DFT results

HfZrRu2 [Fm-3m, cubic] was studied in r2SCAN, where its cell volume V equals 273.1 Å³ and its number of formula units Z equals 4. Sr2MgRh3As4 [P-4m2, tetragonal] was studied in r2SCAN, where its cell volume V equals 196.5 Å³ and its number of formula units Z equals 1. NbNi2Zn3 [P4/mmm, tetragonal] was studied in r2SCAN+rVV10, where its cell volume V (6 atoms) equals 77.10 Å³ and its volume per atom equals 12.85 Å³. Within PBE, Ni3Sn2Sb2 [C2/m, monoclinic] is found to have a cell volume V (14 atoms) of 260.9 Å³. Within r2SCAN+D4, NbZnSi [Cmcm, orthorhombic] is found to have a cell volume V of 183.6 Å³ and a number of formula units Z of 4. Ag2Ga2Se3S [C2] was studied in HSE06, where its cell volume V equals 387.7 Å³ and its number of formula units Z equals 2. TlIn3N4 [P3m1] was studied in SevenNet-0 (machine-learned potential), where its cell volume V (Z = 1) equals 132.9 Å³ and its volume per atom equals 16.61 Å³. TlBa22BiTh8S56 [Cm, monoclinic] was studied in r2SCAN+rVV10, where its cell volume V (Z = 2) equals 4953 Å³ and its volume per atom equals 28.14 Å³. lutetium tantalate [Pc, monoclinic] was studied in SevenNet-0 (machine-learned potential), where its cell volume V (12 atoms) equals 147.9 Å³. Within r2SCAN, Ca6AuZn5 [Cmmm, orthorhombic] is found to have a cell volume V of 579.9 Å³ and a number of atoms in the cell of 24. Within PET-OMat-S (machine-learned potential), Mg4ZnS3Se2 [Cm] is found to have a cell volume V (20 atoms) of 478.5 Å³. Within r2SCAN+SOC, HfTi2Mo9 [Immm] is found to have a cell volume V (24 atoms) of 384.0 Å³. Within r2SCAN, Sr4GaON3 [Pbca, orthorhombic] is found to have a cell volume V (Z = 8) of 1275 Å³ and a volume per atom of 17.71 Å³. silver(II,III) oxide [Pm-3n, cubic] was studied in PBE, where its cell volume V equals 195.0 Å³ and its number of atoms in the cell equals 14. In4GaNAs4 [I-4m2, tetragonal] was studied in PBE, where its cell volume V (20 atoms) equals 510.6 Å³ and its volume per atom equals 25.53 Å³. Within r2SCAN, Ba6Mg5Zn [Cmmm, orthorhombic] is found to have a cell volume V (Z = 2) of 972.5 Å³. Ag5Au [Pmmm] was studied in LDA, where its cell volume V (Z = 1) equals 97.40 Å³. CeAu2Al [Fm-3m] was studied in PBEsol, where its cell volume V equals 324.6 Å³ and its number of formula units Z equals 4. Within PET-OMat-S (machine-learned potential), PuNiC2 [Amm2, orthorhombic] is found to have a cell volume V of 99.38 Å³ and a number of atoms in the cell of 8. Within r2SCAN, Ag5FBr4 [I4/mmm, tetragonal] is found to have a cell volume V of 474.2 Å³, a number of atoms in the cell of 20 and a volume per atom of 23.71 Å³. YMgAuO3 [C2/m] was studied in r2SCAN, where its cell volume V equals 400.1 Å³ and its number of atoms in the cell equals 24. sodium hexafluoroaluminate [Fm-3m, cubic] was studied in r2SCAN, where its cell volume V equals 486.8 Å³ and its number of atoms in the cell equals 40. tin disulfide [Pa-3, cubic] was studied in optB88-vdW, where its cell volume V (Z = 4) equals 268.4 Å³. BaNi2Si2 [I4/mmm, tetragonal] was studied in r2SCAN, where its cell volume V equals 194.6 Å³ and its number of formula units Z equals 2.